First-principles data

Task: estimate the r2SCAN+rVV10 result for barium indium telluride (BaIn2Te4) (I4/m, #87).
Answer: E above hull 89 meV per atom, cohesive energy (E_coh) 3.38 eV atom⁻¹, crystallographic density D_x 5.53 g/cc and SOC-corrected formation energy -0.865 eV atom⁻¹

Task: estimate the r2SCAN+rVV10 result for barium gold fluoride (BaAu2F12) (P-4m2, #115).
Answer: E above hull 20 meV per atom, cohesive energy (E_coh) 3.09 eV atom⁻¹, crystallographic density D_x 5.00 g/cc and SOC-corrected formation energy -1.756 eV atom⁻¹

Q: What does r2SCAN+rVV10 give for AlAgP2Se6 (C2, #5)?
A: The E above hull is 0.0 meV per atom, the cohesive energy (E_coh) is 3.40 eV atom⁻¹ and the crystallographic density D_x is 4.73 g/cc.

Q: What does r2SCAN+rVV10 give for sodium tetrachloroiodate (C2/c, #15)?
A: The E above hull is 21 meV per atom, the cohesive energy (E_coh) is 2.24 eV atom⁻¹, the crystallographic density D_x is 2.73 g/cc and the SOC-corrected formation energy is -0.933 eV atom⁻¹.